Simulation summary

Task: estimate the DFT-r2SCAN result for KLiReF₆ in No. 163.
Answer: site-projected magnetic moment of Re 1.49 Bohr magnetons and site-projected magnetic moment of F 0.07 Bohr magnetons

Task: estimate the DFT-r2SCAN result for VMn2Rh in P4/mmm.
Answer: site-projected magnetic moment of V -2.34 Bohr magnetons, site-projected magnetic moment of Mn 3.40 Bohr magnetons and site-projected magnetic moment of Rh 0.35 Bohr magnetons

Q: What does r2SCAN+rVV10 give for CsNaNbBr₆ in No. 163?
A: The site-projected magnetic moment of Nb is 0.70 Bohr magnetons.

Q: What does DFT-r2SCAN give for MnFe₃Rh₄ in No. 123?
A: The site-projected magnetic moment of Mn is 3.95 Bohr magnetons and the site-projected magnetic moment of Rh is 1.07 Bohr magnetons.

Q: What does DFT-r2SCAN give for Ce₂PH₂Cl in No. 164?
A: The site-projected magnetic moment of Ce is 0.92 Bohr magnetons and the site-projected magnetic moment of P is -0.04 Bohr magnetons.

Q: What does DFT-r2SCAN give for Mn₂FeCo in No. 216?
A: The site-projected magnetic moment of Fe is 2.92 Bohr magnetons and the site-projected magnetic moment of Co is 1.84 Bohr magnetons.

Task: estimate the DFT-r2SCAN result for EuLuF₅ in No. 15.
Answer: site-projected magnetic moment of Eu 6.80 Bohr magnetons

Task: estimate the DFT-r2SCAN result for FeRh₄AgGa₂ in No. 123.
Answer: site-projected magnetic moment of Fe 3.42 Bohr magnetons and site-projected magnetic moment of Rh 0.40 Bohr magnetons